First-principles data

Crystal & Symmetry & Functional & Remark & Result \\
\hline
ZrTaMo2S8 & Pmm2 & GFN1-xTB (tight binding) & doubtful: it relaxed to a cell whose proportions differ from the given one's by over 8% & unit cell volume (12 atoms) 218.3 Å³; volume per atom 18.19 Å³ \\
cubic dititanium carbide & - & LDA & - & unit cell volume (48 atoms) 609.2 Å³ \\
PbGeF6 & R-3m & r2SCAN+rVV10 & - & unit cell volume (hexagonal axes, Z = 3) 301.0 Å³ \\
Rb2ZnSiO4 & I-4 & r2SCAN+rVV10 & - & unit cell volume (Z = 2) 245.1 Å³; volume per atom 15.32 Å³ \\
MgZn2O3 & R3 & PBEsol & - & unit cell volume (hexagonal axes, Z = 6) 426.8 Å³ \\
hexagonal La2O2S & P-3m1 & PBE0 & - & unit cell volume (Z = 1) 98.45 Å³; volume per atom 19.69 Å³ \\
ScGaAl2N4 & P3m1 & PET-MAD-S 1.6 (machine-learned potential) & - & unit cell volume 92.97 Å³; number of formula units Z 1 \\
AgInRuH6 & P312 & r2SCAN & - & unit cell volume 90.48 Å³; number of formula units Z 1 \\
HfZrSe3Te & Pm & rev-vdW-DF2 & - & unit cell volume 158.4 Å³; number of atoms in the cell 6; volume per atom 26.41 Å³ \\
BPO3F2 & Cc & PBE & - & unit cell volume 358.1 Å³; number of atoms in the cell 28 \\
Y3CoTe & P2_1/m & PBEsol & - & unit cell volume (10 atoms) 248.3 Å³ \\
Zr3Si3N8 & R3 & r2SCAN & - & unit cell volume (hexagonal axes, Z = 3) 496.9 Å³ \\
Be2LiGaSe4 & I-42m & r2SCAN & - & unit cell volume 317.0 Å³; number of atoms in the cell 16 \\
HfZr3C & Pm-3m & r2SCAN & - & unit cell volume (Z = 1) 98.25 Å³; volume per atom 19.65 Å³ \\
HfTe & I4_1md & rev-vdW-DF2 & - & unit cell volume (Z = 4) 186.4 Å³; volume per atom 23.31 Å³ \\
Mg2ZnF6 & Cmmm & r2SCAN & - & unit cell volume (Z = 4) 399.6 Å³ \\
B2NP & P3m1 & r2SCAN & - & unit cell volume (Z = 1) 35.14 Å³ \\
Hg5S4Te & I-4m2 & PBEsol & - & unit cell volume 540.9 Å³; number of formula units Z 2 \\
boron antimonide & P-6m2 & rev-vdW-DF2 & - & unit cell volume (Z = 2) 92.20 Å³; volume per atom 23.05 Å³ \\
K2Bi2Co2O7 & C2/m & PBE+U & - & unit cell volume (Z = 2) 513.2 Å³ \\
Mg3PAs & Cmme & PBE & - & unit cell volume (Z = 4) 467.0 Å³ \\
Cs3ScF6 & Fm-3m & PET-MAD-S 1.6 (machine-learned potential) & - & unit cell volume (40 atoms) 885.9 Å³; volume per atom 22.15 Å³ \\
In4NP2As & I-42m & GFN1-xTB (tight binding) & - & unit cell volume (32 atoms) 768.0 Å³ \\
Ti3Ta3Al2C4 & P-3m1 & PBEsol & - & unit cell volume (12 atoms) 153.1 Å³; volume per atom 12.76 Å³ \\
BaIr2GaSn & P4/nmm & r2SCAN & - & unit cell volume (10 atoms) 217.4 Å³; volume per atom 21.74 Å³ \\
Rb3Y2P3 & R-3m & revPBE & - & unit cell volume (hexagonal axes, 24 atoms) 1063 Å³; volume per atom 44.29 Å³ \\
β-PtTi & - & PBEsol & - & unit cell volume (2 atoms) 30.92 Å³; volume per atom 15.46 Å³ \\
SnTeO5 & C2/c & r2SCAN & - & unit cell volume (Z = 4) 438.0 Å³; volume per atom 15.64 Å³ \\
AgCuCd2F8 & P-1 & r2SCAN+U & - & unit cell volume (12 atoms) 154.7 Å³ \\
BaAgScTe3 & Cmcm & r2SCAN+rVV10 & - & unit cell volume 727.2 Å³; number of formula units Z 4 \\
Ca4PdAu3Al4Ge4 & R3m & PBEsol & - & unit cell volume (hexagonal axes) 1009 Å³; number of atoms in the cell 48 \\
cesium lead tribromide & R-3c & ωB97X & - & unit cell volume (hexagonal axes) 1249 Å³; number of atoms in the cell 30 \\